First-principles data

Calculations on HfNbGa (space group P4/nmm) with r²SCAN yield an E_hull of 32 meV per atom, an E_coh per atom of 5.66 eV/atom, a density of states at the Fermi level of 0.73 per eV per atom, an unrenormalized Sommerfeld coefficient γ0 of 5.16 mJ/(mol K²), a D_calc of 10.22 g/cm^3 and an energy of formation including the spin-orbit interaction of -0.445 eV/atom.

Calculations on Ba3Pd9SbP2 (space group P-3m1) with r²SCAN yield an E_hull of 110 meV per atom, an E_coh per atom of 4.18 eV/atom, a density of states at the Fermi level of 0.54 per eV per atom, an unrenormalized Sommerfeld coefficient γ0 of 19.2 mJ/(mol K²), a D_calc of 7.80 g/cm^3 and an energy of formation including the spin-orbit interaction of -0.691 eV/atom.

Calculations on Fe3Pd5 (space group P4/mmm) with r²SCAN yield an E_hull of 3 meV per atom, an E_coh per atom of 4.46 eV/atom, a density of states at the Fermi level of 0.59 per eV per atom, an unrenormalized Sommerfeld coefficient γ0 of 11.04 mJ/(mol K²) and a D_calc of 10.35 g/cm^3.

Calculations on MnH2Te2 (space group C2/m) with r2SCAN+rVV10 yield an E_hull of 42 meV per atom, an E_coh per atom of 2.83 eV/atom, a density of states at the Fermi level of 0.22 per eV per atom, an unrenormalized Sommerfeld coefficient γ0 of 2.65 mJ/(mol K²), a D_calc of 4.54 g/cm^3 and an energy of formation including the spin-orbit interaction of -0.205 eV/atom.

Calculations on Ca2MgZn4Al3 (space group P-4m2) with r²SCAN yield an E_hull of 53 meV per atom, an E_coh per atom of 2.50 eV/atom, a density of states at the Fermi level of 0.40 per eV per atom, an unrenormalized Sommerfeld coefficient γ0 of 9.5 mJ/(mol K²) and a D_calc of 3.70 g/cm^3.

Calculations on cubic double perovskite BaBiO3 with r²SCAN yield an E_hull of 21 meV per atom, an E_coh per atom of 4.54 eV/atom, a density of states at the Fermi level of 0.03 per eV per atom, an unrenormalized Sommerfeld coefficient γ0 of 0.40 mJ/(mol K²), a D_calc of 7.84 g/cm^3 and an energy of formation including the spin-orbit interaction of -1.875 eV/atom. When BaBiO3 (orthorhombic) is measured, the density is 7.88 g/cm³.

With r²SCAN, we obtain for KIr2GeP (space group I4mm) an E_hull of 0.0 meV per atom, an E_coh per atom of 5.08 eV/atom, a density of states at the Fermi level of 0.23 per eV per atom, an unrenormalized Sommerfeld coefficient γ0 of 2.70 mJ/(mol K²), a D_calc of 8.17 g/cm^3 and an energy of formation including the spin-orbit interaction of -0.580 eV/atom.

Calculations on Y2Ir3Pd2B4 (space group Fmmm) with r²SCAN yield an E_hull of 81 meV per atom, an E_coh per atom of 6.39 eV/atom, a density of states at the Fermi level of 0.42 per eV per atom, an unrenormalized Sommerfeld coefficient γ0 of 11.0 mJ/(mol K²), a D_calc of 10.96 g/cm^3 and an energy of formation including the spin-orbit interaction of -0.701 eV/atom.

Calculations on Y2ZnSi (space group P2_1/m) with r²SCAN yield an E_hull of 16 meV per atom, an E_coh per atom of 4.25 eV/atom, a density of states at the Fermi level of 0.62 per eV per atom, an unrenormalized Sommerfeld coefficient γ0 of 5.84 mJ/(mol K²) and a D_calc of 4.92 g/cm^3.

Calculations on Cr3GeC2 (space group P6_3/mmc) with r²SCAN yield an E_hull of 15 meV per atom, an E_coh per atom of 4.95 eV/atom, a density of states at the Fermi level of 0.65 per eV per atom, an unrenormalized Sommerfeld coefficient γ0 of 9.12 mJ/(mol K²) and a D_calc of 6.41 g/cm^3.

With r²SCAN, we obtain for Y3Cu2In4 (space group C2/m) an E_hull of 32 meV per atom, an E_coh per atom of 3.81 eV/atom, a density of states at the Fermi level of 0.50 per eV per atom, an unrenormalized Sommerfeld coefficient γ0 of 10.62 mJ/(mol K²) and a D_calc of 6.86 g/cm^3.

With r²SCAN, we obtain for MgCoIn2 (space group Imm2) an E_hull of 130 meV per atom, an E_coh per atom of 2.76 eV/atom, a density of states at the Fermi level of 0.46 per eV per atom, an unrenormalized Sommerfeld coefficient γ0 of 4.32 mJ/(mol K²) and a D_calc of 6.35 g/cm^3.